| Formula | Symmetry | Theory | Remark | Result |
|---|---|---|---|---|
| Cu2In2Te3S | C2 | r2SCAN+SOC | The undoped crystal's own electrons and holes change the coefficient by 10 μV/K or more up to 10¹⁸ per cm³ at 600 K and up to 10¹⁹ at 900 K, and the second set's often at heavier doping and lower temperature too. Those values, of which some even have their sign reversed, hang on the gap, and on giving electrons and holes the same relaxation time. r2SCAN usually makes a gap too narrow. HSE06 gives these bands a gap of 0.85 eV | undoped carriers of each sign (300 K) 4.4e+15 per cm³; undoped carriers of each sign (600 K) 3.7e+17 per cm³; undoped carriers of each sign (900 K) 2.6e+18 per cm³ |
| AsCu3S3Se | No. 8 | HSE06+SOC | - | undoped carriers of each sign (300 K) 5e+15 per cm³; undoped carriers of each sign (600 K) 8.9e+17 per cm³; undoped carriers of each sign (900 K) 7.6e+18 per cm³ |
| AgGaHg2S4 | No. 121 | r2SCAN+SOC | The undoped crystal's own electrons and holes change the coefficient by 10 μV/K or more up to 10¹⁸ per cm³ at 600 K and up to 10¹⁹ at 900 K, and the second set's often at heavier doping and lower temperature too. Those values, of which some even have their sign reversed, hang on the gap, and on giving electrons and holes the same relaxation time. r2SCAN usually makes a gap too narrow. HSE06 gives these bands a gap of 1.20 eV | undoped carriers of each sign (300 K) 3.4e+14 per cm³; undoped carriers of each sign (600 K) 1.8e+17 per cm³; undoped carriers of each sign (900 K) 1.9e+18 per cm³ |
| AuTe2Cl | Cmcm | HSE06+SOC | - | undoped carriers of each sign (300 K) 5.7e+19 per cm³; undoped carriers of each sign (600 K) 8e+19 per cm³; undoped carriers of each sign (900 K) 1.1e+20 per cm³ |
| DyGeLi | No. 189 | r2SCAN+SOC | The undoped crystal's own electrons and holes change the coefficient by 10 μV/K or more up to 10²⁰ per cm³ at 300 K, up to 10²⁰ at 600 K and up to 10²¹ at 900 K, and the second set's often at heavier doping and lower temperature too. Those values, of which some even have their sign reversed, hang on the overlap, and on giving electrons and holes the same relaxation time. r2SCAN can close a real gap. In the DFT code and without spin-orbit coupling, HSE06 gives these bands no gap | undoped carriers of each sign (300 K) 3.8e+19 per cm³; undoped carriers of each sign (600 K) 7.6e+19 per cm³; undoped carriers of each sign (900 K) 1.3e+20 per cm³ |
| defect chalcopyrite mercury gallium telluride | - | HSE06+SOC | - | undoped carriers of each sign (600 K) 9.5e+13 per cm³; undoped carriers of each sign (900 K) 1.4e+16 per cm³ |
| DyAgTe2 | P-421m | r2SCAN+SOC | The undoped crystal's own electrons and holes change the coefficient by 10 μV/K or more up to 10¹⁸ per cm³ at 900 K, and the second set's often at heavier doping and lower temperature too. Those values hang on the gap, and on giving electrons and holes the same relaxation time. r2SCAN usually makes a gap too narrow. In the DFT code and without spin-orbit coupling, HSE06 gives these bands a gap of 1.42 eV | undoped carriers of each sign (600 K) 2.3e+15 per cm³; undoped carriers of each sign (900 K) 1.4e+17 per cm³ |
| cobalt sulfoantimonide | No. 61 | r2SCAN+SOC | The undoped crystal's own electrons and holes change the coefficient by 10 μV/K or more up to 10¹⁹ per cm³ at 600 K and up to 10²⁰ at 900 K, and the second set's often at heavier doping and lower temperature too. Those values, of which some even have their sign reversed, hang on the gap, and on giving electrons and holes the same relaxation time. r2SCAN usually makes a gap too narrow. HSE06 gives these bands a gap of 1.32 eV | undoped carriers of each sign (300 K) 5.4e+14 per cm³; undoped carriers of each sign (600 K) 8.2e+17 per cm³; undoped carriers of each sign (900 K) 1.3e+19 per cm³ |
| Tm2CdGe2 | P4/mbm | r2SCAN+SOC | The undoped crystal's own electrons and holes change the coefficient by 10 μV/K or more up to 10²¹ per cm³ at 300 K, up to 10²¹ at 600 K and up to 10²¹ at 900 K, and the second set's often at heavier doping and lower temperature too. Those values, of which some even have their sign reversed, hang on the overlap, and on giving electrons and holes the same relaxation time. r2SCAN can close a real gap. In the DFT code and without spin-orbit coupling, HSE06 gives these bands no gap | undoped carriers of each sign (300 K) 1.3e+21 per cm³; undoped carriers of each sign (600 K) 1.4e+21 per cm³; undoped carriers of each sign (900 K) 1.4e+21 per cm³ |
| CuGaSeTe | No. 9 | r2SCAN+SOC | The undoped crystal's own electrons and holes change the coefficient by 10 μV/K or more up to 10¹⁹ per cm³ at 900 K, and the second set's often at heavier doping and lower temperature too. Those values hang on the gap, and on giving electrons and holes the same relaxation time. r2SCAN usually makes a gap too narrow. HSE06 gives these bands a gap of 1.26 eV | undoped carriers of each sign (300 K) 1.8e+13 per cm³; undoped carriers of each sign (600 K) 2.5e+16 per cm³; undoped carriers of each sign (900 K) 4.5e+17 per cm³ |
| AgCuTe3Ti | No. 12 | r2SCAN+SOC | The undoped crystal's own electrons and holes change the coefficient by 10 μV/K or more up to 10¹⁹ per cm³ at 300 K, up to 10²⁰ at 600 K and up to 10²⁰ at 900 K, and the second set's often at heavier doping and lower temperature too. Those values hang on the gap, and on giving electrons and holes the same relaxation time. r2SCAN usually makes a gap too narrow. HSE06 gives these bands a gap of 0.46 eV | undoped carriers of each sign (300 K) 7.1e+18 per cm³; undoped carriers of each sign (600 K) 5.6e+19 per cm³; undoped carriers of each sign (900 K) 1.5e+20 per cm³ |
| K2PtAs2 | Cmcm | HSE06+SOC | - | undoped carriers of each sign (600 K) 7.1e+16 per cm³; undoped carriers of each sign (900 K) 1.9e+18 per cm³ |
| P3Re | No. 62 | r2SCAN+SOC | The undoped crystal's own electrons and holes change the coefficient by 10 μV/K or more up to 10¹⁸ per cm³ at 300 K, up to 10²⁰ at 600 K and up to 10²⁰ at 900 K, and the second set's often at heavier doping and lower temperature too. Those values, of which some even have their sign reversed, hang on the gap, and on giving electrons and holes the same relaxation time. r2SCAN usually makes a gap too narrow | undoped carriers of each sign (300 K) 1.1e+18 per cm³; undoped carriers of each sign (600 K) 1.9e+19 per cm³; undoped carriers of each sign (900 K) 7.6e+19 per cm³ |
| GaS3Si | No. 162 | r2SCAN+SOC | - | undoped carriers of each sign (900 K) 1.2e+16 per cm³ |
| AsSb3Te6 | No. 11 | r2SCAN+SOC | The undoped crystal's own electrons and holes change the coefficient by 10 μV/K or more up to 10¹⁹ per cm³ at 300 K, up to 10²⁰ at 600 K and up to 10²⁰ at 900 K, and the second set's often at heavier doping and lower temperature too. Those values, of which some even have their sign reversed, hang on the gap, and on giving electrons and holes the same relaxation time. r2SCAN usually makes a gap too narrow. HSE06 gives these bands a gap of 0.28 eV | undoped carriers of each sign (300 K) 1.4e+18 per cm³; undoped carriers of each sign (600 K) 1.6e+19 per cm³; undoped carriers of each sign (900 K) 5.3e+19 per cm³ |
| copper germanium sulphide | No. 44 | HSE06+SOC | - | undoped carriers of each sign (600 K) 1.4e+17 per cm³; undoped carriers of each sign (900 K) 2.4e+18 per cm³ |